crystal  space group  theory  result
Pt2Ir3Rh2  Cmmm  r²SCAN  mean Bader charge on rhodium atoms 0.18 e; mean Bader charge on iridium atoms 0.00 e; mean Bader charge on platinum atoms -0.18 e
SrYO4B  Pnma  r²SCAN  mean Bader charge on strontium atoms 1.63 e; mean Bader charge on yttrium atoms 2.24 e; mean Bader charge on boron atoms 2.40 e; mean Bader charge on oxygen atoms -1.57 e
NaGeBr3  R3c  r2SCAN+rVV10  mean Bader charge on sodium atoms 0.88 e; mean Bader charge on germanium atoms 1.00 e; mean Bader charge on bromine atoms -0.63 e
Cr2Rb3Cl7  I4/mmm  r2SCAN+U+rVV10  mean Bader charge on rubidium atoms 0.87 e; mean Bader charge on chromium atoms 1.38 e; mean Bader charge on chlorine atoms -0.77 e
CuP4Se3I  Cmce  r2SCAN+rVV10  mean Bader charge on copper atoms 0.38 e; mean Bader charge on phosphorus atoms 0.18 e; mean Bader charge on selenium atoms -0.22 e; mean Bader charge on iodine atoms -0.42 e
AlWRu2  P4/mmm  r²SCAN  mean Bader charge on ruthenium atoms -1.40 e; mean Bader charge on tungsten atoms 0.74 e; mean Bader charge on aluminum atoms 2.05 e
Ag2Tl2TeS4  C2/m  r²SCAN  mean Bader charge on thallium atoms 0.61 e; mean Bader charge on silver atoms 0.35 e; mean Bader charge on tellurium atoms 1.20 e; mean Bader charge on sulfur atoms -0.78 e
SnAu4Ba  Cmcm  r²SCAN  mean Bader charge on barium atoms 1.45 e; mean Bader charge on gold atoms -0.57 e; mean Bader charge on tin atoms 0.84 e
Au2Mg2Ca3P4  P-3m1  r²SCAN  mean Bader charge on calcium atoms 1.48 e; mean Bader charge on magnesium atoms 1.61 e; mean Bader charge on gold atoms -0.67 e; mean Bader charge on phosphorus atoms -1.58 e
AlGa2Ni4Zr  R-3m  r²SCAN  mean Bader charge on zirconium atoms 1.63 e; mean Bader charge on nickel atoms -0.94 e; mean Bader charge on gallium atoms 0.11 e; mean Bader charge on aluminum atoms 1.89 e
PaIn2KCl8  P2/m  r2SCAN+rVV10  mean Bader charge on potassium atoms 0.88 e; mean Bader charge on indium atoms 0.82 e; mean Bader charge on protactinium atoms 2.65 e; mean Bader charge on chlorine atoms -0.64 e
Rh4Co3  I4/mmm  r²SCAN  mean Bader charge on cobalt atoms 0.26 e; mean Bader charge on rhodium atoms -0.20 e
C16H13NO3  P-1  r2SCAN+rVV10  mean Bader charge on carbon atoms 0.22 e; mean Bader charge on hydrogen atoms 0.10 e; mean Bader charge on oxygen atoms -1.20 e; mean Bader charge on nitrogen atoms -1.27 e
V-phase Ni4Ti4Si7  -  r²SCAN  mean Bader charge on titanium atoms 1.30 e; mean Bader charge on nickel atoms -0.69 e; mean Bader charge on silicon atoms -0.35 e
Sc2CBi  R-3m  r²SCAN  mean Bader charge on scandium atoms 1.63 e; mean Bader charge on carbon atoms -2.31 e; mean Bader charge on bismuth atoms -0.95 e
Au2Co4Si7  C2/m  r²SCAN  mean Bader charge on cobalt atoms -0.82 e; mean Bader charge on gold atoms -0.49 e; mean Bader charge on silicon atoms 0.61 e
Pb3RaBr8  Pm-3m  r2SCAN+rVV10  mean Bader charge on radium atoms 1.59 e; mean Bader charge on lead atoms 1.27 e; mean Bader charge on bromine atoms -0.68 e
NiAg2SrF6  P2_1/c  r2SCAN+U  mean Bader charge on silver atoms 0.77 e; mean Bader charge on strontium atoms 1.70 e; mean Bader charge on nickel atoms 1.50 e; mean Bader charge on fluorine atoms -0.79 e
Mg4TaPd15  P4/mmm  r²SCAN  mean Bader charge on magnesium atoms 1.62 e; mean Bader charge on tantalum atoms 1.65 e; mean Bader charge on palladium atoms -0.54 e
ZnCuCa2  P4/mmm  r²SCAN  mean Bader charge on calcium atoms 1.29 e; mean Bader charge on copper atoms -1.34 e; mean Bader charge on zinc atoms -1.23 e
NbBaS4  C2/c  r2SCAN+rVV10  mean Bader charge on barium atoms 1.51 e; mean Bader charge on niobium atoms 1.80 e; mean Bader charge on sulfur atoms -0.83 e
LuNaCs2I6  Fm-3m  r2SCAN+rVV10  mean Bader charge on cesium atoms 0.86 e; mean Bader charge on sodium atoms 0.86 e; mean Bader charge on lutetium atoms 1.93 e; mean Bader charge on iodine atoms -0.75 e
La2CaO2  I4/mmm  r2SCAN+rVV10  mean Bader charge on calcium atoms -0.50 e; mean Bader charge on lanthanum atoms 1.64 e; mean Bader charge on oxygen atoms -1.39 e
Al3IrMg3Ge2  P-62m  r²SCAN  mean Bader charge on magnesium atoms 1.61 e; mean Bader charge on iridium atoms -4.59 e; mean Bader charge on aluminum atoms 1.64 e; mean Bader charge on germanium atoms -2.59 e